crystal, space group, system, functional, remark, result
RuPt, P4/mmm, "(110) surface, 7.6 Å film", vdW-DF-cx, doubtful: it includes the strain energy of another functional's geometry, surface energy 2.99 J/m2
triclinic Nb3VMn8, "P1, No. 1", -, r2SCAN, -, intraband plasma frequency 1.35 eV; root mean square (RMS) electron velocity on the Fermi surface 1.10 ×10⁵ m/s; λ × ρ_0 32.8 ×10⁻¹⁶ Ω m²; minimum unscreened plasma frequency 1.10 eV; ħω_p (max) 1.49 eV; best-axis ρλ 26.8 ×10⁻¹⁶ Ω m²